DFT results

According to r²SCAN, B2 NiAl (space group Pm-3m) has a mean linear CTE at room temperature of 11.4 ppm/°C, a mean coefficient of linear thermal expansion from 300 to 1000 K of 12.4 ppm/°C, a direction-averaged linear thermal expansivity at room temperature from a full quasi-harmonic calculation of 12.0 ppm/°C, a thermal expansivity due to electrons of 0.1 ppm/°C, a mean Gruneisen coefficient γ(300 K) of 1.86 and a thermal pressure slope α_V·K_T at room temperature of 5.9 MPa/K. In the lab, NiAl (Pm-3m) shows a linear thermal expansion coefficient of 15.1 10⁻⁶/K (B2 (CsCl type)).

According to r²SCAN, β-hafnium molybdate (space group C2/c) has a mean linear CTE at room temperature of 6.2 ppm/°C, a mean coefficient of linear thermal expansion from 300 to 1000 K of 7.3 ppm/°C, a direction-averaged linear thermal expansivity at room temperature from a full quasi-harmonic calculation of 6.4 ppm/°C, a mean Gruneisen coefficient γ(300 K) of 0.77, a thermal pressure slope α_V·K_T at room temperature of 1.8 MPa/K and a ZPE-induced relative change in equilibrium volume of 0.59 % of volume. In the lab, HfMo2O8 (trigonal (α), P-31c) shows a linear thermal expansion coefficient of -6.42 10⁻⁶/K (powder, along a, 298 to 973 K, X-ray diffraction).

At the r²SCAN level, Be2Si2As3P (space group C2) shows a mean linear CTE at room temperature of 5.1 ppm/°C, a mean coefficient of linear thermal expansion from 300 to 1000 K of 6.6 ppm/°C, a direction-averaged linear thermal expansivity at room temperature from a full quasi-harmonic calculation of 5.2 ppm/°C, a mean Gruneisen coefficient γ(300 K) of 0.73, a thermal pressure slope α_V·K_T at room temperature of 1.3 MPa/K and a ZPE-induced relative change in equilibrium volume of 0.68 % of volume.

At the r²SCAN level, hexagonal dinickel phosphide shows a mean linear CTE at room temperature of 15.6 ppm/°C, a direction-averaged linear thermal expansivity at room temperature from a full quasi-harmonic calculation of 18.1 ppm/°C, a thermal expansivity due to electrons of 0.2 ppm/°C, a mean Gruneisen coefficient γ(300 K) of 2.72, a thermal pressure slope α_V·K_T at room temperature of 9.4 MPa/K and a ZPE-induced relative change in equilibrium volume of 0.66 % of volume. When it is measured, the linear thermal expansion coefficient is 15.05 10⁻⁶/K (300 to 1073 K).